Calculated properties

monoclinic Ag2 Mn1 O6 Tl2 (No. 12) by r²SCAN shifted to the HSE06 gap → n_∞ 2.42, optical dielectric constant 5.84, real part of the complex refractive index at 589 nm 2.67, optical birefringence (λ → ∞) 0.201, optical anisotropy Δn (589 nm) 0.308, photon energy hν at the 1 per micron onset of direct absorption 2.21 eV
CuAlTe2(001) (I-42d)/CdSe(100) (F-43m), fit 2 by hybrid DFT (HSE06) (remark: not checked against measurements) → valence band discontinuity ΔE_v (positive if higher in CuAlTe2) 1.15 eV, conduction band discontinuity ΔE_c (positive if higher in CuAlTe2) 1.87 eV
tetragonal Nb4 Si4 Ta1 Ti1 (No. 83), under biaxial strain of +0.5% in the (001) plane by DFT (r2SCAN) → lowest optical-branch frequency at the BZ center (negative for an imaginary mode) 107.0 cm-1
tetragonal Ba2 Co1 K1 O4 (No. 139) by r²SCAN+U shifted to the HSE06 gap → photon energy hν at the 1 per micron onset of direct absorption 4.12 eV, computed excess of the optical onset over the energy gap 0.65 eV, photon energy hν at the 10 per micron onset of direct absorption 4.54 eV, α_direct at λ = 589 nm 0.00 per μm, ideal solar cell efficiency for a 0.5 μm thick absorber with direct absorption only 0.4 %